| crystal | symmetry | functional | remark | total magnetic moment per formula unit [μB] |
|---|---|---|---|---|
| Fe3CoNi | P4mm | r2SCAN | another spin order may be lower | 10.38 |